First-principles data

Formula, Space group, System, Method, Remark, Result
BeZn2Cl6, "C2/c, No. 15", -, r2SCAN+rVV10, -, principal component of the electric field gradient at the zinc site 2.23 ×10²¹ V/m²; EFG asymmetry parameter η at the Zn site 0.76; abs(CQ) for Zn 6.58 MHz; highest-frequency Zn NQR line 1.81 MHz; principal component of the electric field gradient at the beryllium site 0.023 ×10²¹ V/m²; EFG asymmetry parameter η at the Be site 0.93
InRbO2, "R-3m, No. 166", -, evGW0@PBEsol, -, calculated electronic band gap 3.72 eV
SrZnFeP2O8, "P-1, No. 2", -, r2SCAN+U and HSE06, -, band center of the strongest IR absorption 1090 cm⁻¹; infrared intensity IIR of the strongest IR-active phonon 1034 km/mol; ΣI_IR 8076 km/mol; highest polar LO phonon frequency 1183 cm⁻¹
PaY2Li2Se6, "C2/m, No. 12", -, r2SCAN+rVV10, -, energy above the convex hull 31 meV per atom; E_coh per atom 5.03 eV per atom; D_calc 5.34 g/cm3; E_form (SOC) -1.842 eV per atom
HfRhCuSn, F-43m, "(111) surface, ending in Cu over Hf", r²SCAN, -, vacuum work function 4.37 eV
MoV6Si, "Pm-3, No. 200", -, r²SCAN, -, G 74.6 GPa; Young modulus 200 GPa; Poisson's ratio 0.34; D_calc 6.66 g/cm3; modulus of hydrostatic compression 206 GPa; AU 0.00
A-La2O3, -, N–Y defect pair (N_O–Y_La), r²SCAN, the host may rearrange around N_O–Y_La(+5); N_O–Y_La(+5) may not be converged; the host may rearrange around N_O–Y_La(+4), ε(5+/4+) − Ev 0.48 eV
GeS2, "I-42d, No. 122", S-on-Ge antisite, DD-RSH-CAM, -, ε(2+/+) − Ev 0.99 eV; Ec − ε(2+/+) 3.43 eV; ε(+/0) − Ev 1.66 eV; Ec − ε(+/0) 2.77 eV; ε(0/-) − Ev 2.56 eV; Ec − ε(0/-) 1.87 eV
In4PdRhBa2, "Amm2, No. 38", -, r²SCAN, -, "resistivity × MFP, worst axis 22.6 ×10⁻¹⁶ Ω m²"
Cs2LiScBr6, R-3m, -, r2SCAN+rVV10, -, conduction-band effective mass 5.90 mₑ
BaSbF, "P21/m, No. 11", -, r2SCAN+rVV10, -, density of states at the Fermi energy 0.087 per eV per atom
V2Pt3S4Se6, P3m1, -, MS0, "doubtful: the cells may be in different spin or electronic states, so their differences needn't come from the stated change", average DOS within approximately ±0.4 eV of the Fermi level 0.442 states/eV per atom; DOS spin polarization near EF 66.81 %
ZrTl2Se3, "P21/m, No. 11", -, r2SCAN+rVV10 and r2SCAN, -, αe 1.73; electron polaron binding energy Ep 35 meV; m*_pol (electron) 1.2 mₑ; Frohlich coupling strength for holes 1.07; hole-polaron binding energy Eb 22 meV; effective mass of the hole polaron 0.41 mₑ
Li2O2, "P-62m, No. 189", "N dopant on an O site, site 2e at 0 0 0.31", r2SCAN with HSE06 band edges, -, ε(+/0) − Ev 0.97 eV; Ec − ε(+/0) 3.26 eV; ε(0/-) − Ev 2.00 eV; Ec − ε(0/-) 2.23 eV
GaGeI3, "Cmcm, No. 63", -, HSE06, -, calculated electronic band gap 2.15 eV
RhTi5, "Cmmm, No. 65", -, r²SCAN, -, occupation n_3d per Ti atom 2.9; centre of gravity of the occupied Ti 3d states with respect to the Fermi energy -1.30 eV; occupation n_4d per Rh atom 8.3; centre of gravity of the occupied Rh 4d states with respect to the Fermi energy -3.19 eV